{"formula": "DyPo", "sg": "No. 225", "xc": "r2SCAN+rVV10", "remark": "metallic, and in good metals electrons carry most of the heat", "ratio of bulk modulus to shear modulus": 3.89, "longitudinal wave velocity [km s⁻¹]": 2.90, "transverse wave speed cT [km s⁻¹]": 1.27, "Debye velocity [km s⁻¹]": 1.43, "T_Debye [K]": 136, "κ_min [W/mK]": 0.31}
{"formula": "MgVCl6", "sg": "No. 148", "xc": "PBEsol", "polycrystalline transverse sound velocity [km s⁻¹]": 2.760, "Debye temperature from elastic wave velocities [K]": 327.7}